First-principles data

formula & symmetry & case & functional & remark & result \\
\hline
calcium platinum oxide (Ca$_{2}$PtO$_{4}$) & Pbam, #55 & - & optB86b-vdW & - & computed band gap 0.96 eV \\
TaMoW2 & Fm-3m & on the lattice of TaNbW2 & PBEsol+SOC & - & density of states within about 0.2 eV of the Fermi level 0.400 states/eV per atom; mean Fermi velocity 7.242 10⁵ m/s \\
Rb2OsBr4Cl2 & C2/m & - & r²SCAN+rVV10 & - & field gradient Vzz (Rb) -1.20 ×10²¹ V/m²; field gradient's asymmetry (Rb) 0.80; quadrupole coupling size (Rb) 3.88 MHz; highest NQR line (Rb) 2.14 MHz; field gradient Vzz (Br) 39.7 ×10²¹ V/m²; field gradient's asymmetry (Br) 0.25 \\
titanium tin platinum sulfide (TiSnPtS$_{6}$) & R3, #146 & -1% biaxial strain in the (0001) plane & LDA & - & volume 19.3 Å³ per atom \\
intermetallic Ca$_{2}$Ni$_{4}$ZnGa$_{3}$ & P-4m2, #115 & - & r2SCAN & - & plasma frequency 4.43 eV; rms Fermi velocity 4.91 ×10⁵ m/s; resistivity times mean free path 13.4 ×10⁻¹⁶ Ω m²; lowest plasma frequency 3.96 eV; highest plasma frequency 4.65 eV; resistivity times mean free path along best axis 11.7 ×10⁻¹⁶ Ω m² \\
MoO(PO$_{4}$) & Pnma, #62 & - & r²SCAN+U & without LO-TO splitting & top optical phonon 1168 cm⁻¹ \\
rubidium thallium cadmium selenide (RbTlCdSe$_{2}$) & C2/m, #12 & - & r2SCAN & - & hole mass (harmonic mean over directions) 1.042 m_e \\
InTeS$_{2}$ & R-3m, #166 & - & r²SCAN+rVV10 & - & volume 25.2 Å³ per atom \\
LiCuAsP$_{3}$ & P2$_{1}$, #4 & temperature: 300 & r²SCAN+rVV10 & - & lattice thermal conductivity along c at 300 K by the Boltzmann equation in r2SCAN 5.15 W/(m K) \\
Ag2InGaTe4 & I-4 & - & HSE06 & - & net moment 0.00 μB per atom \\
silver platinum oxide (AgPtO$_{2}$) & C2/m, #12 & - & r2SCAN & - & mean electron mass 0.58 electron masses \\
intermetallic AgZn$_{4}$Ga$_{5}$ & C2/m, #12 & - & r2SCAN & - & interband ε2 (0.5 eV) 202; interband ε2 (0.75 eV) 117; interband ε2 (1 eV) 74; interband ε2 (1.25 eV) 50; interband ε2 (1.5 eV) 35; interband ε2 (2 eV) 23 \\
intermetallic PtAl$_{5}$ & I4/mcm, #140 & - & LDA & - & volume 16.5 Å³ per atom \\
C7H15NO4 & P21 & - & r²SCAN+rVV10 & - & mean electron mass 25.00 electron masses \\
Er20Ru5RhPt54 & I4 & - & r2SCAN & - & volume 16.7 Å³ per atom \\
cerium vanadium fluoride (CeVF$_{6}$) & C2/m, #12 & - & r²SCAN+U & - & electron mass (along b) 7.5 m_e; electron mass (at 2° from c) 13 m_e; electron mass (at 2° from the normal to the bc plane) 29 m_e \\
Ba3SiS5 & Pnma & Ba migration by the vacancy mechanism, charge: 2, path: the easiest & r²SCAN+rVV10 on a learned potential's paths & - & migration barrier 1.22 eV \\
Ta2Ge & Pnma & (100) surface, ending in Ta over Ta and, on the other side, ending in Ta over 2 Ge & r2SCAN & - & mean surface energy 2.75 J/m²; mean tensile surface stress averaged over directions 2.1 N/m \\
BaTmCuFeO5 & P4mm & (103) surface & r²SCAN+U & may be polar & surface energy 1.08 J/m² \\
Na$_{3}$ClF$_{2}$ & P-3m1, #164 & - & r2SCAN & doubtful & hole mass (harmonic mean over directions) 1.181 m_e \\
HfZrTiS6 & P312, #149 & - & optB88-vdW & - & lowest optical phonon at the zone centre (negative if imaginary) 55.47 cm⁻¹ \\
intermetallic Hf$_{4}$FeCo$_{3}$ & I4/mmm, #139 & - & r²SCAN+SOC & - & orbital moments (spins along c, Fe) 0.021 μB; orbital moments (spins along a, Fe) 0.020 μB \\
CaBi2Te4 & R-3m & - & vdW-DF-cx & - & density 6.87 g/cm³; energy above competing phases 23 meV/atom \\
intermetallic TaIr$_{2}$Cu & I4/mmm, #139 & - & r2SCAN & - & resistivity times mean free path along worst axis 13.6 ×10⁻¹⁶ Ω m² \\